DFT results

Y5Ni2Ag (I4/mcm, No. 140)
functional: DFT (r2SCAN)
energy above hull: 18 meV/atom
cohesive energy: 4.36 eV/atom
states at Fermi level: 1.09 per eV per atom
unenhanced Sommerfeld coefficient: 20.64 mJ/(mol K²)
density: 5.78 g/cm³